| crystal | space group | system | method | result |
|---|---|---|---|---|
| monoclinic Cu₂CdSnTe₃S(111̄) surface | Cm, no. 8 | outermost layer a half layer of Cd, subsurface S and, on the other side, outermost layer a half layer of Cd, subsurface Te | r2SCAN+rVV10 | averaged surface energy E_surf 0.54 J m-2; mean surface stress (f_xx + f_yy)/2 (tension positive) 0.1 N/m |
| monoclinic BaAgNiF₆(010) surface | C2, no. 5 | outermost layer Ag, subsurface 2 F and, on the other side, outermost layer BaF₂, subsurface NiF₂ | r2SCAN+U | averaged surface energy E_surf 0.58 J m-2; mean surface stress (f_xx + f_yy)/2 (tension positive) 0.2 N/m |
| Sr6HfO8 | Fm-3m | (210) surface, ending in O over Sr2HfO2 and, on the other side, ending in O over Sr4O2 | r²SCAN | averaged surface energy E_surf 1.04 J m-2; occupied surface-state level above the bulk VBM 0.67 eV; energy of the lowest unoccupied surface state below the CBM 0.82 eV; mean surface stress (f_xx + f_yy)/2 (tension positive) 0.3 N/m |
| cubic rubidium trifluorocadmate(100) surface | - | outermost layer CdF₂, subsurface RbF and, on the other side, outermost layer RbF, subsurface CdF₂ | r²SCAN | averaged surface energy E_surf 0.44 J m-2; energy of the lowest unoccupied surface state below the CBM 0.45 eV; mean surface stress (f_xx + f_yy)/2 (tension positive) 0.9 N/m |
| cubic WBe₂₂(111) surface | Fd3̄m, no. 227 | outermost layer 6 Be, subsurface 3 Be and, on the other side, outermost layer 10 Be, subsurface 6 Be | r²SCAN | averaged surface energy E_surf 2.06 J m-2; mean surface stress (f_xx + f_yy)/2 (tension positive) 1.8 N/m |
| trigonal Cr₆C₂N(101̄0) surface | P3̄1m, no. 162 | outermost layer Cr₂N, subsurface Cr₂C and, on the other side, outermost layer Cr₂C, subsurface Cr₂C | r²SCAN | averaged surface energy E_surf 2.51 J m-2; mean surface stress (f_xx + f_yy)/2 (tension positive) 0.4 N/m |
| monoclinic indium metaphosphate(312̄) surface | Cc, no. 9 | outermost layer InO₂, subsurface O and, on the other side, outermost layer O, subsurface O and O | r²SCAN | averaged surface energy E_surf 1.18 J m-2; mean surface stress (f_xx + f_yy)/2 (tension positive) 0.1 N/m |
| D8m pentavanadium trisilicide(110) surface | - | outermost layer 2 Si, subsurface 2 V and, on the other side, outermost layer 2 V, subsurface Si | r²SCAN | averaged surface energy E_surf 2.77 J m-2; mean surface stress (f_xx + f_yy)/2 (tension positive) 2.8 N/m |
| hexagonal Y₂PTe(101̄1) surface | P6₃/mmc, no. 194 | outermost layer Y, subsurface P and, on the other side, outermost layer Te, subsurface Y and P | r2SCAN+rVV10 | averaged surface energy E_surf 1.20 J m-2; mean surface stress (f_xx + f_yy)/2 (tension positive) 0.9 N/m |
| monoclinic La₃Co₂Ga₃(100) surface | C2/m, no. 12 | outermost layer Ga, subsurface La and, on the other side, outermost layer LaGa, subsurface Ga | r²SCAN | averaged surface energy E_surf 0.74 J m-2; mean surface stress (f_xx + f_yy)/2 (tension positive) 1.3 N/m |
| L1₁-ordered PtCu(0001) surface | - | outermost layer Pt, subsurface Cu and, on the other side, outermost layer Cu, subsurface Pt | r²SCAN | averaged surface energy E_surf 1.71 J m-2; mean surface stress (f_xx + f_yy)/2 (tension positive) 3.5 N/m |
| hexagonal Mn₂GeC(0001) surface | P6₃/mmc, no. 194 | outermost layer Mn, subsurface C and, on the other side, outermost layer Ge, subsurface Mn | r²SCAN | averaged surface energy E_surf 1.75 J m-2; mean surface stress (f_xx + f_yy)/2 (tension positive) 0.1 N/m |
| YCu4Al8 | I4/mmm | (101) surface, ending in Al over Cu2Al2 and, on the other side, ending in Al over YCu2Al2 | r²SCAN | averaged surface energy E_surf 1.24 J m-2; mean surface stress (f_xx + f_yy)/2 (tension positive) 1.9 N/m |
| monoclinic SrRu₃O₉(010) surface | P2₁/m, no. 11 | outermost layer SrO₃, subsurface 3 O and, on the other side, outermost layer 3 O, subsurface 3 Ru | r²SCAN | averaged surface energy E_surf 0.91 J m-2; mean surface stress (f_xx + f_yy)/2 (tension positive) 1.0 N/m |
| hexagonal La₂CoSi₃(0001) surface | P6/mmm, no. 191 | outermost layer CoSi₃, subsurface 2 La and, on the other side, outermost layer 2 La, subsurface CoSi₃ | r²SCAN | averaged surface energy E_surf 1.53 J m-2; mean surface stress (f_xx + f_yy)/2 (tension positive) 0.5 N/m |
| hexagonal Ca₅Bi₃O₁₂(112̄0) surface | P6̄2m, no. 189 | outermost layer 2 O, subsurface 2 Ca and, on the other side, outermost layer Ca₂O₂, subsurface O | r²SCAN | averaged surface energy E_surf 1.06 J m-2; mean surface stress (f_xx + f_yy)/2 (tension positive) -0.6 N/m |
| double perovskite LiLa₂IrO₆(011) surface | - | outermost layer O, subsurface La and, on the other side, outermost layer 2 Li, subsurface O | r²SCAN | averaged surface energy E_surf 0.98 J m-2; mean surface stress (f_xx + f_yy)/2 (tension positive) 0.0 N/m |
| monoclinic Mn₄As₃(001) surface | C2/m, no. 12 | outermost layer Mn, subsurface As and As and, on the other side, outermost layer Mn, subsurface As, Mn, As, Mn and MnAs | r²SCAN | averaged surface energy E_surf 0.83 J m-2; mean surface stress (f_xx + f_yy)/2 (tension positive) 0.0 N/m |
| tetragonal Mg₂Pt(100) surface | I4/mcm, no. 140 | outermost layer Mg, subsurface Mg and, on the other side, outermost layer Pt, subsurface Mg | r²SCAN | averaged surface energy E_surf 1.34 J m-2; mean surface stress (f_xx + f_yy)/2 (tension positive) 0.8 N/m |
| Ti5N2 | C2/c | (100) surface, ending in Ti over Ti and N and, on the other side, ending in Ti over N | r²SCAN | averaged surface energy E_surf 2.39 J m-2; mean surface stress (f_xx + f_yy)/2 (tension positive) 1.2 N/m |
| monoclinic Ag₂CdSiTe₂Se₂(110) surface | C2, no. 5 | outermost layer a half layer of Cd, subsurface Te and, on the other side, outermost layer a half layer of Cd, subsurface Se | r2SCAN+rVV10 | averaged surface energy E_surf 0.44 J m-2; occupied surface-state level above the bulk VBM 0.20 eV; mean surface stress (f_xx + f_yy)/2 (tension positive) 0.0 N/m |
| WNi6Ga | P4/mmm | (100) surface, ending in WNi2Ga over 4 Ni and, on the other side, ending in 4 Ni over WNi2Ga | r²SCAN | averaged surface energy E_surf 2.60 J m-2; mean surface stress (f_xx + f_yy)/2 (tension positive) 3.2 N/m |
| orthorhombic Pd₃Zn₅(001) surface | Cmmm, no. 65 | outermost layer Pd₂Zn₂, subsurface PdZn₃ and, on the other side, outermost layer PdZn₃, subsurface Pd₂Zn₂ | r²SCAN | averaged surface energy E_surf 1.39 J m-2; mean surface stress (f_xx + f_yy)/2 (tension positive) 1.9 N/m |